Computed values

Compound; Symmetry; Case; Method; Remark; Result; observed
bilayer HfTeS4; -; -; r2SCAN+rVV10; this method failed a lab check: work of separation; work of separation 0.255 J/m2; -
monoclinic K2LiTl3I6; C2/m, no. 12; -; r2SCAN+rVV10; -; V/N 40 Å3/atom; -
CdSb2; Pna21; -; r2SCAN+rVV10; -; "C44 24.6 GPa; C55 16.7 GPa; C66 16.7 GPa"; -
monoclinic TiSn3S6Se2; C2, no. 5; neutral S on the Sn site (next to 4 S and 2 Se), relative to the pure elements, supercell of 24 atoms; DFT-r2SCAN; -; defect formation enthalpy ΔH_f 2.5 eV; -
tetragonal Y5Ir3; P4/ncc, no. 130; (110) surface plane, Y2Ir2-terminated, with 2 Y beneath; DFT-r2SCAN; -; WF 3.4 eV; -
hexagonal Nb3Te4; P6_3/m, no. 176; -; DFT-r2SCAN; -; formation energy per atom -0.6 eV/atom; -
tetragonal MoCu5; P4/mmm, no. 123; (110) surface plane, 7.2 Å thick film; DFT-PBEsol; -; E_surf 2.1 J/m2; -
orthorhombic Sr2PdSi; Amm2, no. 38; -; DFT-r2SCAN; -; DOS at the Fermi level 0.53 per eV per atom; -
trigonal Hg3SnTe2F6; P-3m1, no. 164; -; r2SCAN+rVV10; -; "hull distance 52 meV/atom; cohesive energy (E_coh) 3.01 eV/atom; density 7.19 g/cm³; formation enthalpy with spin-orbit coupling -1.674 eV/atom"; -
tetragonal Cu2TlAlS4; I-42m, no. 121; -; DFT-r2SCAN; -; softest optical mode frequency at q = 0 (negative if unstable) 61.02 cm⁻¹; -
orthorhombic AlTaO4; Cmmm, no. 65; -; DFT-r2SCAN; "has imaginary modes; without LO-TO splitting"; highest optical phonon frequency at Γ 859 cm⁻¹; -
monoclinic CsRbCuF6; C2, no. 5; -; DFT-r2SCAN; -; "electron effective mass m_e* at 21° from c 19 m0; electron mass parallel to the b-axis 26 m0; electron effective mass along an axis tilted 19 degrees from [101] 38 m0"; -
monoclinic Cs4NpCl7; C2/m, no. 12; -; r2SCAN+rVV10; -; formation energy per atom -2.4 eV/atom; -
tetragonal RuCuAl3; I4mm, no. 107; (110) surface plane, 8.8 Å thick film; DFT-r2SCAN; -; calculated electronic band gap 0.0 eV; -
Hg2Ru2O7; Fd-3m; -; r2SCAN+rVV10; -; calculated electronic band gap 0.1 eV; -
YSc3In2N6; C2; Si substituting for N (site 1 of 3), 1 in 18; DFT-PBEsol; -; substitution energy 5.3 eV; -
Sc5Te2; Cmcm; no spin; DFT-r2SCAN; -; bulk modulus 71 GPa; -
orthorhombic Ce3ScO4Br4; Amm2, no. 38; -; r2SCAN+rVV10; -; "electron mass parallel to the b-axis 5.9 m0; electron effective mass m_e* along the a direction 6.2 m0; m_e*[001] 26 m0"; -
I41/amd TiO2(112) on Pnnm FeP2(101); -; -; r2SCAN+rVV10; -; "work of separation 1.17 J/m2; shortest nearest-neighbour distance across the interface 1.95 angstrom; interface dipole barrier 0.807 eV"; -
orthorhombic RbPtNp2S4; Cmcm, no. 63; -; DFT-r2SCAN; -; "spontaneous magnetization 0.42 T; degree of spin polarisation at the Fermi energy 54 %"; -
ScWN3; P21/m; -; DFT-r2SCAN; -; low-frequency dielectric constant 20; -
tetragonal Ti5PtZn2; I4/mmm, no. 139; -; DFT-r2SCAN; -; "width of the hyperbolic region 0.00 eV; ⟨ε_2^inter⟩ (800–2500 nm) 49"; -
orthorhombic YbFeO3; -; -; r2SCAN+U; -; magnetic moment 0.0 μB per atom; saturation moment per atom 0.009 μB (orthoferrite, in a saturating field, weak ferromagnetic moment of canted antiferromagnet)
trigonal Sb2Al2N3P; P3m1, no. 156; -; SevenNet-l3i5 (machine-learned potential); doubtful: it relaxed to a cell whose proportions differ from the given one's by over 8%; softest optical mode frequency at q = 0 (negative if unstable) 36.29 cm⁻¹; -